Simulation summary

According to HSE06 hybrid DFT, CdCu2SiS2Te2 (C2) has an E_form of -0.45 eV atom⁻¹.

At the optPBE-vdW level, VHfSi (P-62m) shows an E_form of -0.58 eV atom⁻¹.

According to r²SCANh, Hg7Cu16CaGe8S32 (Cm) (ISPIN = 1) has an E_form of -0.47 eV atom⁻¹.

According to GGA-PBEsol, TiBi (P63/mmc) (started as P63/mmc) has an E_form of -0.11 eV atom⁻¹.